{"formula": "Sr4Ir2Pt2C3N", "sg": "Fmmm, no. 69", "xc": "r²SCAN+SOC", "remark": "doubtful: the cell and its end members may not have kept one structure", "Sr2IrPtN2–Sr2IrPtC2 mixing energy (Pmmm endmembers as reference) [meV per atom]": -36.25}